Q: What does r2SCAN give for crystalline HfTaC<sub>2</sub> on top of a-Al<sub>2</sub>O<sub>3</sub>, interfacial oxygen 4.5 nm⁻² (remark: a learned potential made the glass)?
A: The Φ<sub>m</sub>,vac (separated metal slab) is 4.646 eV.

Task: estimate the r2SCAN result for LuTa on top of a-Al<sub>2</sub>O<sub>3</sub> (remark: a learned potential made the glass).
Answer: Φ<sub>m</sub>,vac (separated metal slab) 2.98 eV and rigid work of separation 3.61 J/m2

Task: estimate the r2SCAN result for TiZr on top of a-HfSiO<sub>4</sub> (remark: a learned potential made the glass).
Answer: Φ<sub>m</sub>,vac (separated metal slab) 3.342 eV and rigid work of separation 3.115 J/m2

Task: estimate the r2SCAN result for crystalline V3Zr on amorphous HfSiO4 with 2 O/nm² between them (remark: a learned potential made the glass).
Answer: Φ<sub>m</sub>,vac (separated metal slab) 3.445 eV and rigid work of separation 2.450 J/m2